{"formula": "cubic GaMo4S8", "case": "selenium substitutional on sulfur (3-fold site), x_Se = 3.12%", "xc": "r2SCAN meta-GGA", "spin polarization near the Fermi level [%]": -25.21, "net spin magnetization integrated over the cell [μ_B]": 3.999, "highest spin moment of any atom [μ_B]": 0.222}
{"formula": "Ni2Yb", "sg": "#227", "case": "neutral vacancy on the ytterbium sublattice, 24-site supercell", "xc": "r2SCAN meta-GGA", "remark": "4f moments left out", "spin polarization near the Fermi level [%]": -22.46, "net spin magnetization integrated over the cell [μ_B]": 2.847, "highest spin moment of any atom [μ_B]": 0.271}